Simulation summary

At the r2SCAN meta-GGA level, Nb2Sn3Zr3 (P63/mcm) shows a 5p orbital population per Sn atom (occupied states) of 2.9 and a DOS-weighted average of E − EF over occupied Sn 5p states of -3.13 eV. According to r2SCAN meta-GGA, TaRh2Pd (P4/mmm) has a 5d orbital population per Ta atom (occupied states) of 3.7, a DOS-weighted average of E − EF over occupied Ta 5d states of -3.44 eV, a 4d orbital population per Rh atom (occupied states) of 8.3, a DOS-weighted average of E − EF over occupied Rh 4d states of -2.91 eV, a 4d orbital population per Pd atom (occupied states) of 9.1 and a DOS-weighted average of E − EF over occupied Pd 4d states of -3.86 eV. At the r2SCAN+rVV10 level, C13H15N3O5 (P-1) shows a 2p orbital population per C atom (occupied states) of 2.6, an occupied C 2p band center relative to the valence band maximum of -5.54 eV, a 1s orbital population per H atom (occupied states) of 0.6, an occupied H 1s band center relative to the valence band maximum of -7.13 eV, a 2p orbital population per O atom (occupied states) of 4.8 and an occupied O 2p band center relative to the valence band maximum of -4.62 eV. According to r2SCAN meta-GGA, Ir5La2P3 (Ibam) has a 3p orbital population per P atom (occupied states) of 3.4 and a DOS-weighted average of E − EF over occupied P 3p states of -5.33 eV. At the r2SCAN meta-GGA level, Ca2ZnIn (P4/mmm) shows a 3d orbital population per Zn atom (occupied states) of 10, a DOS-weighted average of E − EF over occupied Zn 3d states of -7.17 eV, a 5s orbital population per In atom (occupied states) of 1.6, a DOS-weighted average of E − EF over occupied In 5s states of -5.11 eV, a 5p orbital population per In atom (occupied states) of 2.9 and a DOS-weighted average of E − EF over occupied In 5p states of -1.40 eV. According to r2SCAN+rVV10, In2Sn2S5 (C2/m) has a 5s orbital population per In atom (occupied states) of 1.0, an occupied In 5s band center relative to the valence band maximum of -7.73 eV, a 5p orbital population per In atom (occupied states) of 1.5, a 5s orbital population per Sn atom (occupied states) of 1.9, an occupied Sn 5s band center relative to the valence band maximum of -5.86 eV and a 5p orbital population per Sn atom (occupied states) of 1.6. According to r2SCAN meta-GGA, Ba2GePt6Sb (R-3m) has a 4p orbital population per Ge atom (occupied states) of 2.9, a DOS-weighted average of E − EF over occupied Ge 4p states of -4.29 eV, a 5s orbital population per Sb atom (occupied states) of 1.5, a DOS-weighted average of E − EF over occupied Sb 5s states of -11.05 eV, a 5p orbital population per Sb atom (occupied states) of 3.7 and a DOS-weighted average of E − EF over occupied Sb 5p states of -4.47 eV. At the r2SCAN+rVV10 level, C12H14O4S (P21) shows a 2p orbital population per C atom (occupied states) of 2.8, an occupied C 2p band center relative to the valence band maximum of -4.29 eV, a 1s orbital population per H atom (occupied states) of 0.7, an occupied H 1s band center relative to the valence band maximum of -4.89 eV, a 2p orbital population per O atom (occupied states) of 4.6 and an occupied O 2p band center relative to the valence band maximum of -3.35 eV. According to r2SCAN meta-GGA, Ca2Cu3Zn (Fmmm) has a 3d orbital population per Cu atom (occupied states) of 9.9, a DOS-weighted average of E − EF over occupied Cu 3d states of -3.00 eV, a 3d orbital population per Zn atom (occupied states) of 10 and a DOS-weighted average of E − EF over occupied Zn 3d states of -7.52 eV. According to r2SCAN meta-GGA, B7ReY3 (Cmcm) has a 4d orbital population per Y atom (occupied states) of 2.0, a DOS-weighted average of E − EF over occupied Y 4d states of -2.97 eV, a 5d orbital population per Re atom (occupied states) of 5.7, a DOS-weighted average of E − EF over occupied Re 5d states of -2.85 eV, a 2p orbital population per B atom (occupied states) of 2.5 and a DOS-weighted average of E − EF over occupied B 2p states of -3.67 eV. At the r2SCAN meta-GGA level, Ni3Y7 (P63mc) shows a 4d orbital population per Y atom (occupied states) of 2.1, a DOS-weighted average of E − EF over occupied Y 4d states of -1.43 eV, a 3d orbital population per Ni atom (occupied states) of 8.9 and a DOS-weighted average of E − EF over occupied Ni 3d states of -1.98 eV. At the r2SCAN+rVV10 level, CsGdS2 (P63/mmc) shows a 5p orbital population per Cs atom (occupied states) of 5.9, an occupied Cs 5p band center relative to the valence band maximum of -7.85 eV, a 5d orbital population per Gd atom (occupied states) of 1.8, a 4f orbital population per Gd atom (occupied states) of 7.1, an occupied Gd 4f band center relative to the valence band maximum of -3.70 eV and a 3p orbital population per S atom (occupied states) of 4.9. At the r2SCAN meta-GGA level, LaPtZn (P-6m2) shows a 5d orbital population per La atom (occupied states) of 2.3, a DOS-weighted average of E − EF over occupied La 5d states of -2.58 eV, a 4f orbital population per La atom (occupied states) of 0.2, a DOS-weighted average of E − EF over occupied La 4f states of -2.04 eV, a 5d orbital population per Pt atom (occupied states) of 9.1 and a DOS-weighted average of E − EF over occupied Pt 5d states of -3.24 eV. According to r2SCAN+rVV10, AsPtTe4 (C2/m) has a 5d orbital population per Pt atom (occupied states) of 8.8, a DOS-weighted average of E − EF over occupied Pt 5d states of -4.19 eV, a 4s orbital population per As atom (occupied states) of 1.9, a DOS-weighted average of E − EF over occupied As 4s states of -10.98 eV, a 4p orbital population per As atom (occupied states) of 3.2 and a DOS-weighted average of E − EF over occupied As 4p states of -4.29 eV. According to r2SCAN meta-GGA, La4Rh2Sn (Cc) has a 5d orbital population per La atom (occupied states) of 2.1, a DOS-weighted average of E − EF over occupied La 5d states of -1.90 eV, a 4f orbital population per La atom (occupied states) of 0.2, a DOS-weighted average of E − EF over occupied La 4f states of -1.79 eV, a 4d orbital population per Rh atom (occupied states) of 8.3 and a DOS-weighted average of E − EF over occupied Rh 4d states of -2.53 eV. According to r2SCAN meta-GGA, Ce5Ir4 (Pnma) has a 5d orbital population per Ce atom (occupied states) of 2.3, a DOS-weighted average of E − EF over occupied Ce 5d states of -2.63 eV, a 4f orbital population per Ce atom (occupied states) of 1.1, a DOS-weighted average of E − EF over occupied Ce 4f states of -0.79 eV, a 5d orbital population per Ir atom (occupied states) of 7.9 and a DOS-weighted average of E − EF over occupied Ir 5d states of -2.73 eV. According to r2SCAN meta-GGA, CdHgOSe (Pca21) has a 5d orbital population per Hg atom (occupied states) of 9.9, a DOS-weighted average of E − EF over occupied Hg 5d states of -6.06 eV, a 4d orbital population per Cd atom (occupied states) of 9.9, a DOS-weighted average of E − EF over occupied Cd 4d states of -7.44 eV, a 2p orbital population per O atom (occupied states) of 5.3 and a DOS-weighted average of E − EF over occupied O 2p states of -2.69 eV. At the r2SCAN meta-GGA level, BiCLa4Sn (Cmcm) shows a 5d orbital population per La atom (occupied states) of 1.9, a 4f orbital population per La atom (occupied states) of 0.2, a DOS-weighted average of E − EF over occupied La 4f states of -1.62 eV, a 5s orbital population per Sn atom (occupied states) of 1.4, a DOS-weighted average of E − EF over occupied Sn 5s states of -7.01 eV and a 5p orbital population per Sn atom (occupied states) of 3.1. At the r2SCAN+rVV10 level, C14H24N6Rb2 (P-1) shows a 1s orbital population per H atom (occupied states) of 0.5 and an occupied H 1s band center relative to the valence band maximum of -8.22 eV. According to r2SCAN meta-GGA, ScIn2S4 (Imma) has a 3d orbital population per Sc atom (occupied states) of 1.6, a 5s orbital population per In atom (occupied states) of 1.1, a DOS-weighted average of E − EF over occupied In 5s states of -6.93 eV, a 5p orbital population per In atom (occupied states) of 1.4, a 3p orbital population per S atom (occupied states) of 4.7 and a DOS-weighted average of E − EF over occupied S 3p states of -4.37 eV. At the r2SCAN meta-GGA level, Zr3Pd12Al (P4/mmm) shows a 4d orbital population per Zr atom (occupied states) of 2.8, a DOS-weighted average of E − EF over occupied Zr 4d states of -3.34 eV, a 4d orbital population per Pd atom (occupied states) of 9.3, a DOS-weighted average of E − EF over occupied Pd 4d states of -3.29 eV, a 3p orbital population per Al atom (occupied states) of 1.9 and a DOS-weighted average of E − EF over occupied Al 3p states of -4.08 eV. According to r2SCAN+rVV10, C16H16Se4 (P21/c) has a 2p orbital population per C atom (occupied states) of 3.2, a 1s orbital population per H atom (occupied states) of 0.7, an occupied H 1s band center relative to the valence band maximum of -5.95 eV, a 4p orbital population per Se atom (occupied states) of 3.9 and an occupied Se 4p band center relative to the valence band maximum of -3.60 eV. According to r2SCAN meta-GGA, Sc2Rh3Al (Cmmm) has a 3d orbital population per Sc atom (occupied states) of 1.8, a DOS-weighted average of E − EF over occupied Sc 3d states of -2.97 eV, a 4d orbital population per Rh atom (occupied states) of 8.4, a DOS-weighted average of E − EF over occupied Rh 4d states of -3.06 eV, a 3p orbital population per Al atom (occupied states) of 2.2 and a DOS-weighted average of E − EF over occupied Al 3p states of -3.69 eV. According to r2SCAN meta-GGA, Ba2La2Mg2O12TiW (P-3m1) has a 3d orbital population per Ti atom (occupied states) of 1.9, an occupied Ti 3d band center relative to the valence band maximum of -3.05 eV, a 5d orbital population per W atom (occupied states) of 3.1, an occupied W 5d band center relative to the valence band maximum of -4.49 eV, a 2p orbital population per O atom (occupied states) of 5.1 and an occupied O 2p band center relative to the valence band maximum of -2.19 eV.